Calculated properties

According to r2SCAN, TaNb$_2$Rh (P4$_2$/mmc) has a volume of the unit cell of 136.2 Å³ and a number of atoms in the cell of 8. At the r2SCAN level, MgSnF$_6$ (Fm-3m) shows a volume of the unit cell of 487.4 Å³ and a number of atoms in the cell of 32. At the r2SCAN+U level, Mg30ZnVO32 (P4/mmm) shows a unit cell volume (Z = 1) of 597.8 Å³ and a volume per atom of 9.340 Å³. According to PBEsol+SOC, CsLi$_2$N (P1) has a conventional cell volume (4 atoms) of 81.95 Å³.